ScMg2Pd5 (I4/mmm)
functional: r2SCAN meta-GGA
ε$_{2}$ at 3 eV excluding the intraband (Drude) term: 12
ε$_{2}$ at 5 eV excluding the intraband (Drude) term: 5.3